Simulation summary

According to r2SCAN meta-GGA, PuCl3 (P63/m) has an electron DOS effective mass of 17 m0, an effective density of states in the conduction band at room temperature of 1.7e+21 per cm³, an energy separation to the next conduction band of the same spin of 0.00 eV, an energy offset to the CBM of the other spin channel of 1.66 eV, an effective mass of a hole (m*h) of 26 m0 and a hole DOS effective mass of 12 m0.
According to r2SCAN meta-GGA, Hf2TiPd9 (P4/mmm) has an average Hf Bader charge of 1.85 e, an average Ti Bader charge of 1.56 e and an average Pd Bader charge of -0.58 e.